DFT results

1. MoV3O6 (R3): r2SCAN+U with the gap of HSE06, with independent particles imaginary part of the film's refractive index at 248 nm 0.73, n_film(248 nm) 2.55
2. AlIn3Na4Te8 (Cc): r2SCAN+rVV10 with the gap of HSE06, with independent particles imaginary part of the film's refractive index at 248 nm 1.74, n_film(248 nm) 2.88